Computed values

Within r²SCAN, tetragonal Ca2YCu in P4mm is found to have an ε′(633 nm) of -10 and an imaginary part of the dielectric function at 633 nm of 11. Within r²SCAN+rVV10, monoclinic PtRh3Te8 in C2/m is found to have an ε′(633 nm) of -0.45 and an imaginary part of the dielectric function at 633 nm of 22. Within r²SCAN, hexagonal ZrVB4 in P6/mmm is found to have an ε′(633 nm) of -3.2 and an imaginary part of the dielectric function at 633 nm of 15. hexagonal V4AuInC2 in P-6m2 was studied in r²SCAN, where its ε′(633 nm) equals -1.0 and its imaginary part of the dielectric function at 633 nm equals 29. Within r²SCAN, tetragonal Mg2ZnIn8 in P4/mmm is found to have an ε′(633 nm) of -40 and an imaginary part of the dielectric function at 633 nm of 18. Within r²SCAN, orthorhombic SrMg4Ni in Pmma is found to have an ε′(633 nm) of -10 and an imaginary part of the dielectric function at 633 nm of 19. tetragonal Ni5AuZn4 in P4/mmm was studied in r²SCAN, where its ε′(633 nm) equals -7.7 and its imaginary part of the dielectric function at 633 nm equals 14. SmOsSi3 in I4mm was studied in r²SCAN, where its ε′(633 nm) equals 3.7 and its imaginary part of the dielectric function at 633 nm equals 25.